orthorhombic strontium iron oxide Sr$_3$Fe$_2$O$_5$ [Immm] by r2SCAN → longest Fe–neighbour distance in the first coordination sphere 1.989 Å